Simulation summary

## hexagonal CdS (10$\bar{1}$0)/orthorhombic Pb$_{3}$O$_{4}$ (110) heterojunction
r²SCAN+rVV10 with HSE06 band edges results
valence-band edge of CdS above that of Pb$_{3}$O$_{4}$: -0.484 eV
conduction-band edge of CdS above that of Pb$_{3}$O$_{4}$: -0.0345 eV

## orthorhombic AlInSr (Pnma, orthorhombic)
r²SCAN results
reflectivity for light of wavelength 450 nm: 60 %
reflectivity for light of wavelength 550 nm: 63 %
reflectivity for light of wavelength 633 nm: 57 %
reflectivity for light of wavelength 650 nm: 56 %

## trigonal Al$_{2}$C$_{4}$Nb$_{5}$Ti (P3m1, trigonal)
GGA-PBEsol results
D(E) averaged from about 0.4 eV below to about 0.4 eV above E$_{F}$: 0.316 states/eV per atom

## tetragonal Bi$_{2}$BrLaO$_{4}$ (P4/mmm, tetragonal)
r²SCAN+D3(BJ)-ATM results
static ε$_{r}$: 30.0

## half-Heusler HfIrSb
r²SCAN results
remark: signs depend on the cell's orientation
piezoelectric stress coefficient e$_{14}$: -0.18 C m⁻²

## amorphous Ga0.8Al0.2O0.91N0.39 on 4H-SiC
dielectric-dependent PBE0 results
remark: a learned potential made the glass
calculated forbidden gap width of the dielectric: 3.908 eV

## tetragonal O$_{19}$Y$_{2}$Zr$_{8}$ (P$\bar{4}$m2, tetragonal)
r²SCAN results
average QTAIM atomic volume of Y: 13.3 Å3
average QTAIM atomic volume of Zr: 9.8 Å3
average QTAIM atomic volume of O: 12.4 Å3

## AuBiO$_{2}$, film, in (001) orientation,, about 12 Å thick (on the ordered crystal's own axes), with Y for the outermost Bi
HSE results
calculated lowest direct band-gap energy E$_{dir}$: 3.226 eV

## orthorhombic AlF$_{5}$Ge (Immm, orthorhombic)
r²SCAN results
electron effective mass m$_{n}$* (density of states): 2.0 m₀
effective conduction band density of states (300 K): 7.2e+19 cm⁻³
energy separation to the next conduction band: 2.36 eV
hole effective mass m$_{p}$*: 3.3 m₀
valence-band density-of-states effective mass: 11 m₀
effective DOS N$_{v}$ (T = 300 K): 8.7e+20 cm⁻³

## orthorhombic HfPV (Pnma, orthorhombic)
r²SCAN results
orbital-resolved DOS at E$_{F}$ for Hf 5d (eV⁻¹ per Hf atom): 0.41
orbital-resolved DOS at E$_{F}$ for V 3d (eV⁻¹ per V atom): 0.69
orbital-resolved DOS at E$_{F}$ for P 3p (eV⁻¹ per P atom): 0.063

## triclinic Ca$_{3}$Ir$_{2}$Mn$_{2}$O$_{12}$ (P1, triclinic)
r²SCAN+U results
orbital-resolved DOS at E$_{F}$ for Ca 3d (eV⁻¹ per Ca atom): 0.016
orbital-resolved DOS at E$_{F}$ for Mn 3d (eV⁻¹ per Mn atom): 0.25
orbital-resolved DOS at E$_{F}$ for Ir 5d (eV⁻¹ per Ir atom): 0.59
orbital-resolved DOS at E$_{F}$ for O 2p (eV⁻¹ per O atom): 0.12

## tulameenite (CuFePt$_{2}$)
r²SCAN results
bulk modulus B$_{0}$: 221 GPa